Computed values

Ca3Sn5 (Cmcm) by DFT (PBEsol) -> conventional cell volume (32 atoms) 868.3 Å³
rhombohedral Br1 Dy1 P1 Sn1 (R3m, #160) by rVV10 -> conventional cell volume (hexagonal axes, Z = 3) 348.3 Å³
NbW5 (P-3m1) by HSE06 hybrid DFT -> conventional cell volume (6 atoms) 96.44 Å³, volume per atom 16.07 Å³
SiSe2 (P-3m1) by DFT-LDA -> conventional cell volume (Z = 1) 61.63 Å³
trigonal calcium yttrium selenide CaY2Se3 (P-3m1, #164) by r2SCAN meta-GGA -> conventional cell volume (Z = 1) 147.4 Å³
cubic Ta-Co compound TaCo2 (Fd-3m, #227) by DFT (PBEsol) -> conventional cell volume 293.2 Å³, number of atoms in the cell 24
orthorhombic Al1 As1 In2 N2 (Imm2, #44) by DFT (PBEsol) -> conventional cell volume (Z = 2) 205.4 Å³
monoclinic silver tetrachloroaurate (AgAuCl4) (C2/c, #15) by HSE06+D3 -> conventional cell volume (Z = 4) 577.2 Å³
BaSrSi2O6 (P21) by r2SCAN meta-GGA -> conventional cell volume 303.6 Å³, number of formula units Z 2
V5MnNi4 (P4/mmm) by DFT (PBEsol) -> conventional cell volume 115.3 Å³, number of formula units Z 1
hexagonal Ti-Ta-Cu compound TiTaCu2 (P-6m2, #187) by r2SCAN meta-GGA -> conventional cell volume (Z = 1) 59.14 Å³, volume per atom 14.79 Å³
tetragonal radium bismuth oxide Ra4Bi3O10 (I4/mmm, #139) by r2SCAN meta-GGA -> conventional cell volume 613.0 Å³, number of atoms in the cell 34, volume per atom 18.03 Å³
K3IrO5 (P1) by r2SCAN meta-GGA -> conventional cell volume (Z = 2) 317.2 Å³
cubic barium mercury molybdenum oxide Ba2HgMoO6 (Fm-3m, #225) by vdW-DF3-opt1 -> conventional cell volume (Z = 4) 599.9 Å³
Hg4S3Se (P3m1) by Stillinger-Weber (force field) -> conventional cell volume 206.6 Å³, number of atoms in the cell 8, volume per atom 25.83 Å³
RhPtNiAl3 (P4mm) by PET-OMat-S (machine-learned potential) -> conventional cell volume (6 atoms) 80.65 Å³